| crystal | symmetry | theory | result |
|---|---|---|---|
| LuNpO4 | P4/mmm | r2SCAN | unit cell volume (Z = 1) 73.32 Å³ |
| HfZr$_2$Pd$_4$As$_4$ | Pm | LDA | unit cell volume 189.8 Å³; number of atoms in the cell 11 |
| CdTiTeO$_6$ | P312 | r2SCAN | unit cell volume 110.9 Å³; number of atoms in the cell 9 |
| La$_2$Pd$_2$Pb | P4/mbm | r2SCAN+rVV10 | unit cell volume 248.7 Å³; number of formula units Z 2; volume per atom 24.87 Å³ |
| Ag$_2$In$_2$S$_3$Se | C2 | r2SCAN | unit cell volume 406.6 Å³; number of formula units Z 2 |
| Ir$_3$Pt$_4$ | Imm2 | SevenNet-0 (machine-learned potential) | unit cell volume (Z = 2) 213.8 Å³ |
| Sc$_2$MgSn$_2$ | Cmc2$_1$ | r2SCAN | unit cell volume 477.2 Å³; number of formula units Z 4 |
| PdCu$_2$F$_5$ | C2/m | PBEsol | unit cell volume 227.1 Å³; number of atoms in the cell 16 |
| AlIn$_3$N$_4$ | Cm | r2SCAN | unit cell volume 227.2 Å³; number of formula units Z 2; volume per atom 14.20 Å³ |
| CdReCO$_6$ | P$\bar{1}$ | r2SCAN | unit cell volume (Z = 2) 309.8 Å³ |
| LaAu$_4$In | F$\bar{4}$3m | r2SCAN | unit cell volume (24 atoms) 509.7 Å³; volume per atom 21.24 Å³ |
| Pt$_5$Si$_3$ | Pbam | r2SCAN | unit cell volume 241.9 Å³; number of formula units Z 2 |
| Ta$_2$MoReS$_4$Te$_4$ | Pm | PBE+D3(BJ) | unit cell volume (Z = 1) 252.8 Å³ |
| Pb$_4$SnS$_5$ | I4/mmm | PET-OMAD-S (machine-learned potential) | unit cell volume 506.4 Å³; number of atoms in the cell 20 |
| MnPtNi2 | Pmm2 | PBE | unit cell volume 51.76 Å³; number of formula units Z 1 |
| Ge$_2$Te$_3$ | C2/c | rev-vdW-DF2 | unit cell volume (Z = 4) 631.4 Å³; volume per atom 31.57 Å³ |